We ran DFT (r2SCAN) on tetragonal ScZr<sub>2</sub>Ag (space group P4mm, tetragonal) and found that its stiffness coefficient c<sub>11</sub> is 149 GPa, its stiffness coefficient c<sub>12</sub> is 36.8 GPa, its stiffness coefficient c<sub>13</sub> is 74.3 GPa, its stiffness coefficient c<sub>33</sub> is 116 GPa, its stiffness coefficient c<sub>44</sub> is 58.5 GPa and its stiffness coefficient c<sub>66</sub> is 26.9 GPa.
We ran DFT (r2SCAN) on KV5Se8 (space group Cm) and found that its stiffness coefficient c<sub>44</sub> is 35.7 GPa, its stiffness coefficient c<sub>55</sub> is 29.1 GPa, its stiffness coefficient c<sub>66</sub> is 31.1 GPa, its stiffness coefficient c<sub>15</sub> is 1.3 GPa, its stiffness coefficient c<sub>25</sub> is 4.6 GPa and its stiffness coefficient c<sub>35</sub> is 7.7 GPa.
When monoclinic AgPSe<sub>3</sub>F<sub>6</sub> (space group C2/m, monoclinic) is calculated with r2SCAN+rVV10, the stiffness coefficient c<sub>44</sub> is 16.6 GPa, the stiffness coefficient c<sub>55</sub> is 11.5 GPa, the stiffness coefficient c<sub>66</sub> is 0.7 GPa, the stiffness coefficient c<sub>15</sub> is -0.6 GPa, the stiffness coefficient c<sub>25</sub> is 3.1 GPa and the stiffness coefficient c<sub>35</sub> is -2.1 GPa.
When monoclinic Y<sub>3</sub>PtAl<sub>3</sub> (space group C2/m, monoclinic) is calculated with DFT (r2SCAN), the stiffness coefficient c<sub>46</sub> is 12.0 GPa.
When monoclinic Ba<sub>3</sub>GaSn<sub>3</sub> (space group C2/m, monoclinic) is calculated with DFT (r2SCAN), the stiffness coefficient c<sub>11</sub> is 49.8 GPa, the stiffness coefficient c<sub>12</sub> is 18.0 GPa, the stiffness coefficient c<sub>13</sub> is 14.9 GPa, the stiffness coefficient c<sub>22</sub> is 49.2 GPa, the stiffness coefficient c<sub>23</sub> is 20.6 GPa and the stiffness coefficient c<sub>33</sub> is 70.6 GPa.
We ran r2SCAN+U and HSE06 on Ti2VO4 (space group Fdd2) and found that its stiffness coefficient c<sub>11</sub> is 279 GPa, its stiffness coefficient c<sub>12</sub> is 131 GPa, its stiffness coefficient c<sub>13</sub> is 142 GPa, its stiffness coefficient c<sub>22</sub> is 215 GPa, its stiffness coefficient c<sub>23</sub> is 104 GPa and its stiffness coefficient c<sub>33</sub> is 385 GPa.
We ran DFT (r2SCAN) on tetragonal LaAg<sub>2</sub>In<sub>2</sub> (space group I4/mmm, tetragonal) and found that its stiffness coefficient c<sub>11</sub> is 93.9 GPa, its stiffness coefficient c<sub>12</sub> is 47.9 GPa, its stiffness coefficient c<sub>13</sub> is 65.5 GPa, its stiffness coefficient c<sub>33</sub> is 96.7 GPa, its stiffness coefficient c<sub>44</sub> is 30.2 GPa and its stiffness coefficient c<sub>66</sub> is 25.1 GPa.
When monoclinic Ca<sub>3</sub>Pt<sub>7</sub>Si<sub>4</sub> (space group C2/m, monoclinic) is calculated with DFT (r2SCAN), the stiffness coefficient c<sub>46</sub> is -0.7 GPa.
We ran DFT (r2SCAN) on Ti3P-type Nb<sub>3</sub>Si and found that its stiffness coefficient c<sub>16</sub> is 4.0 GPa.
When orthorhombic KY<sub>2</sub>CuS<sub>4</sub> (space group Cmcm, orthorhombic) is calculated with DFT (r2SCAN), the stiffness coefficient c<sub>44</sub> is 27.1 GPa, the stiffness coefficient c<sub>55</sub> is 33.0 GPa and the stiffness coefficient c<sub>66</sub> is 44.5 GPa.
We ran DFT (r2SCAN) on trigonal Ba<sub>2</sub>SrSi<sub>6</sub>O<sub>12</sub>N<sub>2</sub> (space group P-3, trigonal) and found that its stiffness coefficient c<sub>11</sub> is 181 GPa, its stiffness coefficient c<sub>12</sub> is 63.7 GPa, its stiffness coefficient c<sub>13</sub> is 37.2 GPa, its stiffness coefficient c<sub>33</sub> is 118 GPa, its stiffness coefficient c<sub>44</sub> is 45.1 GPa and its stiffness coefficient c<sub>14</sub> is 12.9 GPa.
When CrTiV2O6 (space group R3) is calculated with r2SCAN+U, the stiffness coefficient c<sub>11</sub> is 340 GPa, the stiffness coefficient c<sub>12</sub> is 156 GPa, the stiffness coefficient c<sub>13</sub> is 158 GPa, the stiffness coefficient c<sub>33</sub> is 324 GPa, the stiffness coefficient c<sub>44</sub> is 91.4 GPa and the stiffness coefficient c<sub>14</sub> is -6.5 GPa.
When monoclinic C<sub>2</sub>H<sub>6</sub>ClCuSe (space group P2<sub>1</sub>/c, monoclinic) is calculated with r2SCAN+rVV10, the stiffness coefficient c<sub>44</sub> is 11.8 GPa, the stiffness coefficient c<sub>55</sub> is 6.7 GPa, the stiffness coefficient c<sub>66</sub> is 8.3 GPa, the stiffness coefficient c<sub>15</sub> is 1.9 GPa, the stiffness coefficient c<sub>25</sub> is 0.2 GPa and the stiffness coefficient c<sub>35</sub> is 5.6 GPa.
We ran DFT (r2SCAN) on hexagonal Mn<sub>3</sub>InSb<sub>5</sub> (space group P6/mmm, hexagonal) (remark: elastically unstable) and found that its stiffness coefficient c<sub>11</sub> is 72.7 GPa, its stiffness coefficient c<sub>12</sub> is 27.9 GPa, its stiffness coefficient c<sub>13</sub> is 14.6 GPa, its stiffness coefficient c<sub>33</sub> is 43.5 GPa and its stiffness coefficient c<sub>44</sub> is -1.3 GPa.
When orthorhombic SrPdCuAl<sub>5</sub> (space group Imm2, orthorhombic) is calculated with DFT (r2SCAN), the stiffness coefficient c<sub>44</sub> is 52.5 GPa, the stiffness coefficient c<sub>55</sub> is 53.6 GPa and the stiffness coefficient c<sub>66</sub> is 67.7 GPa.
We ran r2SCAN+rVV10 on triclinic C<sub>12</sub>H<sub>8</sub>F<sub>12</sub>I<sub>2</sub>N<sub>2</sub> (space group P-1, triclinic) and found that its stiffness coefficient c<sub>11</sub> is 21.0 GPa, its stiffness coefficient c<sub>12</sub> is 8.8 GPa, its stiffness coefficient c<sub>13</sub> is 7.9 GPa, its stiffness coefficient c<sub>22</sub> is 18.5 GPa, its stiffness coefficient c<sub>23</sub> is 16.4 GPa and its stiffness coefficient c<sub>33</sub> is 18.8 GPa.